r2SCAN+SOC predicts that SnGeSi6 (No. 156) (remark: doubtful: it includes the strain energy of another functional's geometry) has a formation energy per atom of 0.11 eV/atom. PBEsol gives Ir2Cd3 (No. 164) an elastic stiffness constant C33 of 290.5 GPa, an elastic stiffness constant C44 of 29.43 GPa, a Poisson's ratio (Voigt–Reuss–Hill average) of 0.386, a longitudinal acoustic velocity (polycrystalline average) of 3.738 km/s, a polycrystalline transverse sound velocity of 1.612 km/s and an elastic Debye temperature θD of 203.6 K. r2SCAN gives SrSiN2 (No. 33) a 3p-projected electron count per Si site in the occupied bands of 1.2, a Si 3p-band center vs. VBM (occupied states) of -4.62 eV, a 2p-projected electron count per N site in the occupied bands of 4.7 and a N 2p-band center vs. VBM (occupied states) of -2.56 eV. r2SCAN gives YScP (No. 139) a site-projected magnetic moment of Y of 0.19 μB and a site-projected magnetic moment of Sc of 0.44 μB. r2SCAN gives ScZn12 (No. 139) an intraband plasma frequency Ωp of 5.8 eV, an rms electron speed at EF of 1.02 ×10⁶ m/s, a density of states at the Fermi level for both spins of 0.18 per eV per atom, an electron–phonon coupling constant λ of 0.28, an electron-phonon coupling parameter for transport of 0.30 and a phonon energy ħω where cumulative λtr(ω) reaches λtr/2 of 12 meV. r2SCAN+rVV10 predicts that Ba3Sb2 (No. 164) has a specific heat capacity at constant volume cV (T = 298 K) of 0.188 J/(g K). r2SCAN gives Mg3ZrAu2 (No. 26) an ε2 at 0.5 eV excluding the intraband (Drude) term of 107, an ε2 at 0.75 eV excluding the intraband (Drude) term of 69, an ε2 at 1 eV excluding the intraband (Drude) term of 53, an ε2 at 1.25 eV excluding the intraband (Drude) term of 33, an ε2 at 1.5 eV excluding the intraband (Drude) term of 25 and an ε2 at 2 eV excluding the intraband (Drude) term of 20. r2SCAN+rVV10 gives HgVSeS (No. 160) a magnitude of ms(V) with SOC of 0.86 μB and a net spin magnetisation including spin-orbit coupling of 0.94 μB per formula unit. r2SCAN+U predicts that neutral Va_{V} in V2O3 (No. 15) (V-rich) has a formation enthalpy of 4.00 eV. r2SCAN with spin–orbit coupling predicts that Ti2CrPtN (No. 123) has an orbital moment μL of Cr for b-axis magnetisation of -0.017 μB. r2SCAN predicts that La2Cu2Si (No. 12) has a μ_0M_s of 0.025 T and a DOS spin polarization at EF of 11 %. PET-OMat-S (machine-learned potential) predicts that RuCo2Ga3 (No. 123) has a bulk modulus K of 175 GPa. r2SCAN gives Ir4ZnAl3 (No. 47) an absorption cross section per particle volume (C_abs/V) for a small sphere immersed in water, 400 to 700 nm of 16 μm²/μm³ and an absorption cross section per particle volume (C_abs/V) for a small sphere immersed in water, 700 to 1350 nm of 8.3 μm²/μm³. r2SCAN predicts that Mn2PtZn (No. 216) has an unscreened free-carrier plasma energy ħω_p of 5.81 eV, an energy of the lowest-lying plasmon of 5.44 eV, a solar absorptance of an opaque sample of 43 %, a daylight transmission at 10 nm thickness of 31 % and an average imaginary part of the interband relative permittivity (800–2500 nm) of 19. r2SCAN+rVV10 shifted to the HSE06 gap gives Bi2CrSe4Cl (No. 12) an index of refraction at 589 nm for light polarized perpendicular to the ab-plane of 3.75, a na(589 nm) of 4.25 and a refractive index nb at 589 nm of 4.74. r2SCAN+U predicts that SrCaCuF6 (No. 15) has a site-projected magnetic moment of Cu of 0.82 μB.